Simulation summary

compound  symmetry  method  magnetic moment [μB/formula unit]
CaAuZn2P2  P63/mmc  r2SCAN+rVV10  0.00